Simulation summary

CuMn<sub>3</sub>F<sub>8</sub> (C2/m) was studied in r2SCAN+U, where its unit cell volume (Z = 2) equals 300.5 Å³. Within LDA, Cd<sub>5</sub>Hg<sub>3</sub>Te<sub>8</sub> (Pm) is found to have a unit cell volume (16 atoms) of 533.5 Å³ and a volume per atom of 33.34 Å³.